Computed values

formula, space group, theory, result
MgPt5P, P4/mmm, HSEsol, unit cell volume 103.3 Å³; number of formula units Z 1
Sr3WN3, P63/m, DFT-r2SCAN, volume of the unit cell (Z = 2) 291.6 Å³; volume per atom 20.83 Å³
TlCdInI6, #149, DFT-HSE06, volume of the conventional unit cell (9 atoms) 393.1 Å³
YAgTe2, #156, r2SCAN+rVV10, unit cell volume 125.3 Å³; number of atoms in the cell 4; volume per atom 31.33 Å³
Th2P2SeS, #11, DFT-PBEsol, volume of the unit cell 258.8 Å³; number of formula units Z 2
LaPtSbO6, P-31m, DFT-PBEsol, unit cell volume 252.2 Å³; number of atoms in the cell 18
Y3Cu4Si2Ge2, #8, DFT-PBEsol, volume of the conventional unit cell (Z = 2) 367.1 Å³
K4SeTe, R-3m, DFT-r2SCAN, "unit cell volume (hexagonal axes, 18 atoms) 750.1 Å³; volume per atom 41.67 Å³"
Fe2Cu2InAl, #187, PET-OMat-S (machine-learned potential), unit cell volume 83.67 Å³; number of formula units Z 1
CoPdO2 delafossite, -, rVV10, "cell volume (hexagonal axes, Z = 3) 129.4 Å³"
Ru2CoPt4Cu, #123, DFT-PBEsol, unit cell volume 109.6 Å³; number of formula units Z 1
Ba3Nb4O12, Im-3m, DFT-r2SCAN, conventional cell volume 532.0 Å³; number of atoms in the cell 38
UPd2Si2, #139, DFT-r2SCAN, cell volume (10 atoms) 172.1 Å³
EuPd2Si2, #139, r2SCAN+D4, unit cell volume (10 atoms) 175.9 Å³
HgGeSe2, #31, DFT-PBEsol, volume of the conventional unit cell (Z = 2) 187.1 Å³; volume per atom 23.38 Å³
LaNiSn2Ge, I4mm, DFT-r2SCAN, unit cell volume 221.8 Å³; number of formula units Z 2; volume per atom 22.18 Å³
LaYO2Te, #107, DFT-HSE06, cell volume V 206.2 Å³; number of formula units Z 2
GdMg2MnH8, P-3m1, DFT-r2SCAN, cell volume V 103.1 Å³; number of formula units Z 1; volume per atom 8.590 Å³
GdBiS3, R3c, DFT-r2SCAN, "unit cell volume (hexagonal axes, 30 atoms) 808.5 Å³"
Hf2TiCu3Ga3, #38, DFT-r2SCAN, unit cell volume 276.0 Å³; number of formula units Z 2; volume per atom 15.33 Å³
ScGa2InO6, #15, MACE-MPA-0 (machine-learned potential), unit-cell volume (Z = 4) 497.9 Å³; volume per atom 12.45 Å³
Sr3Cu2Sc2O5S2, #139, optB88-vdW, volume of the unit cell (Z = 2) 432.0 Å³; volume per atom 15.43 Å³
Mg3Au4Al, #139, DFT (LDA), unit cell volume 262.7 Å³; number of formula units Z 2
LuNi2Al3, P6/mmm, DFT-r2SCAN, volume of the conventional unit cell (Z = 1) 91.26 Å³; volume per atom 15.21 Å³